Computed values

According to r2SCAN meta-GGA, Rb$_4$Ca$_3$F$_{10}$ [I4/mmm] has a cell volume V of 625.3 Å³ and a number of atoms in the cell of 34.

At the r2SCAN meta-GGA level, ScBiGa$_4$Al$_2$N$_8$ [Pm] shows a cell volume V of 199.6 Å³ and a number of atoms in the cell of 16.

At the spline MEAM (force field) level, alpha-Ti shows a cell volume V (2 atoms) of 34.79 Å³.

At the PET-OMat-S (machine-learned potential) level, Nb$_7$Pt [I4/mmm] shows a cell volume V of 286.0 Å³ and a number of atoms in the cell of 16.

According to optB88-vdW, Pd$_2$Te$_3$ [R$\bar{3}$m] has a cell volume V (hexagonal axes) of 373.7 Å³ and a number of atoms in the cell of 15.

At the WC level, CoAgAl2 [Cmme] shows a cell volume V of 220.4 Å³, a number of formula units Z of 4 and a volume per atom of 13.78 Å³.

According to r2SCAN meta-GGA, Ti$_5$Ru$_3$ [P4/mmm] has a cell volume V of 119.6 Å³ and a number of atoms in the cell of 8.

At the r2SCAN+D3(BJ) level, GeS$_2$ [Ibam] shows a cell volume V (Z = 4) of 310.0 Å³.